Calculated properties

When Li3LaBi2 (P-3m1) is calculated with r²SCAN, harmonic, the edge wavenumber ratio ν$_{high}$/ν$_{low}$ for the first gap in the r2SCAN lattice vibration spectrum (1 in the absence of a gap) is 1.3, the max. phonon freq. (r2SCAN) is 361 1/cm and the lowest Γ-point optical phonon frequency (r2SCAN, negative if imaginary) is 63 1/cm. When AsCa$_2$F$_{13}$H$_4$ (P4$_3$22, no. 95) is calculated with r²SCAN, harmonic, the edge wavenumber ratio ν$_{high}$/ν$_{low}$ for the first gap in the r2SCAN lattice vibration spectrum (1 in the absence of a gap) is 1.11, the max. phonon freq. (r2SCAN) is 3041 1/cm and the lowest Γ-point optical phonon frequency (r2SCAN, negative if imaginary) is 29 1/cm. When ClHI$_2$K$_2$O$_6$ (Pca2$_1$, no. 29) is calculated with r²SCAN, harmonic, the edge wavenumber ratio ν$_{high}$/ν$_{low}$ for the first gap in the r2SCAN lattice vibration spectrum (1 in the absence of a gap) is 1.05, the max. phonon freq. (r2SCAN) is 3067 1/cm, the lowest Γ-point optical phonon frequency (r2SCAN, negative if imaginary) is 36 1/cm, the centroid of the I-projected phonon DOS calculated with r2SCAN is 187 1/cm, the RMS displacement of I along one axis at 298 K (r2SCAN) is 0.111 Å and the RMS displacement of I along one axis at 0 K (r2SCAN) is 0.0394 Å. When Cu$_3$Sb$_4$Y$_3$ (I$\bar{4}$3d, no. 220) is calculated with r²SCAN, harmonic, the edge wavenumber ratio ν$_{high}$/ν$_{low}$ for the first gap in the r2SCAN lattice vibration spectrum (1 in the absence of a gap) is 1, the max. phonon freq. (r2SCAN) is 207 1/cm, the lowest Γ-point optical phonon frequency (r2SCAN, negative if imaginary) is 77 1/cm, the centroid of the Sb-projected phonon DOS calculated with r2SCAN is 124 1/cm, the RMS displacement of Sb along one axis at 298 K (r2SCAN) is 0.076 Å and the RMS displacement of Sb along one axis at 0 K (r2SCAN) is 0.0354 Å. We ran r²SCAN, harmonic on SmPdSn (Pnma) and found that its edge wavenumber ratio ν$_{high}$/ν$_{low}$ for the first gap in the r2SCAN lattice vibration spectrum (1 in the absence of a gap) is 1.12, its max. phonon freq. (r2SCAN) is 187 1/cm, its lowest Γ-point optical phonon frequency (r2SCAN, negative if imaginary) is 59 1/cm, its centroid of the Sn-projected phonon DOS calculated with r2SCAN is 125 1/cm, its RMS displacement of Sn along one axis at 298 K (r2SCAN) is 0.088 Å and its RMS displacement of Sn along one axis at 0 K (r2SCAN) is 0.0373 Å.